Simulation summary

We ran r²SCAN+rVV10 on monoclinic Rb2PbGeBr6 (No. 14) and found that its mean atoms-in-molecules (AIM) charge on Rb is 0.86 e, its mean atoms-in-molecules (AIM) charge on Pb is 1.18 e, its mean atoms-in-molecules (AIM) charge on Ge is 1.03 e and its mean atoms-in-molecules (AIM) charge on Br is -0.65 e.
When cubic Sc2PdGe (No. 225) is calculated with r2SCAN, the mean atoms-in-molecules (AIM) charge on Sc is 1.54 e, the mean atoms-in-molecules (AIM) charge on Pd is -1.52 e and the mean atoms-in-molecules (AIM) charge on Ge is -1.56 e.
When trigonal Ba3Fe2PtO9 (No. 164) is calculated with r²SCAN+U, the mean atoms-in-molecules (AIM) charge on Ba is 1.60 e, the mean atoms-in-molecules (AIM) charge on Fe is 1.89 e, the mean atoms-in-molecules (AIM) charge on Pt is 1.88 e and the mean atoms-in-molecules (AIM) charge on O is -1.16 e.
We ran r2SCAN on Ni2CuAl (Cmmm) and found that its mean atoms-in-molecules (AIM) charge on Ni is -0.87 e, its mean atoms-in-molecules (AIM) charge on Cu is -0.12 e and its mean atoms-in-molecules (AIM) charge on Al is 1.86 e.
We ran r2SCAN on cubic ScMoMn4 (No. 216) and found that its mean atoms-in-molecules (AIM) charge on Sc is 1.51 e, its mean atoms-in-molecules (AIM) charge on Mo is -0.36 e and its mean atoms-in-molecules (AIM) charge on Mn is -0.29 e.
We ran r2SCAN on LaMgGa (Pnma) and found that its mean atoms-in-molecules (AIM) charge on La is 1.12 e, its mean atoms-in-molecules (AIM) charge on Mg is 0.93 e and its mean atoms-in-molecules (AIM) charge on Ga is -2.05 e.
We ran r²SCAN+rVV10 on hexagonal La6RhSb2 (No. 189) and found that its mean atoms-in-molecules (AIM) charge on La is 0.93 e, its mean atoms-in-molecules (AIM) charge on Rh is -2.02 e and its mean atoms-in-molecules (AIM) charge on Sb is -1.78 e.
When monoclinic CaLaCuFeO6 (No. 7) is calculated with r²SCAN+U, the mean atoms-in-molecules (AIM) charge on Ca is 1.62 e, the mean atoms-in-molecules (AIM) charge on La is 2.18 e, the mean atoms-in-molecules (AIM) charge on Cu is 1.34 e, the mean atoms-in-molecules (AIM) charge on Fe is 1.95 e and the mean atoms-in-molecules (AIM) charge on O is -1.18 e.
When monoclinic NiPt3B2 (No. 12) is calculated with r2SCAN, the mean atoms-in-molecules (AIM) charge on Ni is 0.26 e, the mean atoms-in-molecules (AIM) charge on Pt is -0.29 e and the mean atoms-in-molecules (AIM) charge on B is 0.31 e.
When monoclinic BaMnPuSe4 (No. 11) is calculated with r²SCAN+rVV10, the mean atoms-in-molecules (AIM) charge on Ba is 1.46 e, the mean atoms-in-molecules (AIM) charge on Mn is 1.01 e, the mean atoms-in-molecules (AIM) charge on Pu is 1.75 e and the mean atoms-in-molecules (AIM) charge on Se is -1.05 e.
We ran r2SCAN on Sr2As6O11 (P1) and found that its mean atoms-in-molecules (AIM) charge on Sr is 1.71 e, its mean atoms-in-molecules (AIM) charge on As is 1.73 e and its mean atoms-in-molecules (AIM) charge on O is -1.26 e.
When La3CoAl2O9 (P-3m1) is calculated with r²SCAN+U, the mean atoms-in-molecules (AIM) charge on La is 2.16 e, the mean atoms-in-molecules (AIM) charge on Co is 1.53 e, the mean atoms-in-molecules (AIM) charge on Al is 2.60 e and the mean atoms-in-molecules (AIM) charge on O is -1.47 e.
When rhombohedral Pd4GeSe8 (No. 166) is calculated with r2SCAN, the mean atoms-in-molecules (AIM) charge on Pd is 0.31 e, the mean atoms-in-molecules (AIM) charge on Ge is 0.77 e and the mean atoms-in-molecules (AIM) charge on Se is -0.25 e.
When monoclinic RbTc3Br10 (No. 12) is calculated with r²SCAN+rVV10, the mean atoms-in-molecules (AIM) charge on Rb is 0.85 e, the mean atoms-in-molecules (AIM) charge on Tc is 1.01 e and the mean atoms-in-molecules (AIM) charge on Br is -0.39 e.
We ran r2SCAN on tetragonal TcAuAl2 (No. 123) and found that its mean atoms-in-molecules (AIM) charge on Tc is -1.76 e, its mean atoms-in-molecules (AIM) charge on Au is -2.06 e and its mean atoms-in-molecules (AIM) charge on Al is 1.91 e.
We ran r2SCAN on kappa-phase Zr9Mo4Fe and found that its mean atoms-in-molecules (AIM) charge on Zr is 0.81 e, its mean atoms-in-molecules (AIM) charge on Mo is -1.27 e and its mean atoms-in-molecules (AIM) charge on Fe is -2.18 e.